DFT results

BEEF-vdW run on Cu2MnZrS4 [Fmm2, no. 42] finished: volume = 21.0 Å³/atom